First-principles data

Calculations on Ba2SiO4 [Fddd] with HSE06+BSE yield a binding energy of the lowest direct exciton of 0.762 eV and a refractive index at 589 nm with excitons of 1.826. Experimentally, Ba2SiO4 (Pnma) has a refractive index of 1.81 (at 589 nm, least principal value).